Calculated properties

According to DFT (r2SCAN), ScZn2Mg6LiO10 (C2/m) has a donor level depth EC − ED (hydrogenic model) of 35.21 meV, a donor Bohr radius of 14.4 Å and a static dielectric constant for point-charge screening of 14.0.